{"formula": "Ba2BiNbO6", "sg": "C2/m, monoclinic", "xc": "r2SCAN + spin-orbit coupling", "spin-orbit-induced spin splitting in the valence band [meV]": 0.00, "linear spin-splitting coefficient for holes [eV Å]": 0.00, "CB spin splitting [meV]": 0.00, "spin-splitting parameter α of the conduction band [eV Å]": 0.00}